Simulation summary

- Ca₄Pd₃Cu (No. 25), F at an interstitial site: r²SCAN binding energy E_b of one inserted F atom 5.00 eV, volume occupied by a single inserted F atom 5.5 Å³, net spin moment change of the simulation cell after inserting one fluorine atom 0.00 Bohr magnetons